Simulation summary

WMoC (P2₁/c) by r2SCAN => worst-axis resistivity scaling figure of merit ρ_0 × λ 14.5 ×10⁻¹⁶ Ω m²
YPt₃Zn₂ (P6₃/mmc) by r2SCAN => worst-axis resistivity scaling figure of merit ρ_0 × λ 21.0 ×10⁻¹⁶ Ω m²
GdLuCu₂Ge₂ (P3m1) by r2SCAN => worst-axis resistivity scaling figure of merit ρ_0 × λ 269 ×10⁻¹⁶ Ω m²
Cu₂VTe₃ (C2/m) by r2SCAN => worst-axis resistivity scaling figure of merit ρ_0 × λ 89.3 ×10⁻¹⁶ Ω m², current spin polarization -13 %